compound	space group	theory	result
hexagonal CaBi	P6$_{3}$/mmc, hexagonal	DFT (LDA)	conventional cell volume 130.4 Å³; number of atoms in the cell 4
orthorhombic VSn	Cmmm, orthorhombic	PET-MAD-S 1.6 (machine-learned potential)	conventional cell volume (Z = 6) 237.4 Å³
B2 RhIn	-	DFT (PBEsol)	unit cell volume (Z = 1) 32.32 Å³; volume per atom 16.16 Å³
tetragonal PdAuSn$_{4}$	P4/mmm, tetragonal	DFT (PBEsol)	unit cell volume (6 atoms) 141.3 Å³
tetragonal Cd$_{4}$MnSe$_{5}$	I-4, tetragonal	r²SCAN+rVV10	volume of the unit cell (Z = 2) 553.0 Å³
B11 TiAu	-	HSE12	conventional cell volume (4 atoms) 66.56 Å³
cubic FeSi$_{31}$	I-43m, cubic	DFT (r2SCAN)	volume of the unit cell 1279 Å³; number of formula units Z 2; volume per atom 19.98 Å³
monoclinic AgNpI$_{6}$	C2/m, monoclinic	r²SCAN+rVV10	unit-cell volume (Z = 2) 631.0 Å³